{"compound": "V2P", "space_group": "Pnma", "method": "r2SCAN meta-GGA", "dimensionless electron–phonon coupling (EPC) strength λ": 0.57, "proportion of the total e-ph coupling strength λ carried by the three lowest-lying branches [%]": 15, "superconducting Tc [K]": 3.5, "superconducting Tc from anisotropic theory [K]": 3.5, "superconducting transition temperature from the McMillan formula [K]": 3.8, "Tc (Allen-Dynes) [K]": 3.9}
{"compound": "B2 TlLa", "method": "r2SCAN meta-GGA", "dimensionless electron–phonon coupling (EPC) strength λ": 0.40, "proportion of the total e-ph coupling strength λ carried by the three lowest-lying branches [%]": 69, "superconducting Tc [K]": 0.00, "superconducting Tc from anisotropic theory [K]": 0.26, "electronic heat capacity coefficient renormalised by electron-phonon coupling [mJ/(K² mol of formula units)]": 4.8, "DOS at EF summed over both spin channels [per eV per atom]": 0.72}
{"compound": "Y4Rh7Sn6", "space_group": "Im-3m", "method": "PBEsol + SOC", "dimensionless electron–phonon coupling (EPC) strength λ": 0.33, "proportion of the total e-ph coupling strength λ carried by the three lowest-lying branches [%]": 9, "superconducting Tc [K]": 0.00, "superconducting Tc from anisotropic theory [K]": 0.00, "electronic heat capacity coefficient renormalised by electron-phonon coupling [mJ/(K² mol of formula units)]": 29, "DOS at EF summed over both spin channels [per eV per atom]": 0.55}
{"compound": "Cu2PdMg3Y3", "space_group": "P-62m, no. 189", "method": "r2SCAN meta-GGA", "dimensionless electron–phonon coupling (EPC) strength λ": 0.55, "proportion of the total e-ph coupling strength λ carried by the three lowest-lying branches [%]": 29, "superconducting Tc [K]": 1.3, "superconducting Tc from anisotropic theory [K]": 1.3, "superconducting transition temperature from the McMillan formula [K]": 1.4, "Tc (Allen-Dynes) [K]": 1.5}